Compound; Space group; Method; Interband ε2 (0.5 eV); Interband ε2 (0.75 eV); Interband ε2 (1 eV); Interband ε2 (1.25 eV); Interband ε2 (1.5 eV); Interband ε2 (2 eV)
iron nickel gold nitride (Fe2NiAuN); P4/mmm; r2SCAN meta-GGA; 47; 41; 33; 24; 21; 20